interfacial S_As in TiN(001)/In0.5Ga0.5As(001), 1.44×10¹⁴ per cm² / HSE06 (remark: the Fermi level reaches a band edge; an idealized interface; the same calculation in r2SCAN failed its lab check on Si and Ge) / n-type SBH: -0.05 eV / SBH for holes: 0.68 eV
Fe (110) deposited on β-silicon nitride-structured Si3N4 (10−10) / r²SCAN+rVV10 with HSE06 band edges / electron barrier height: 3.36 eV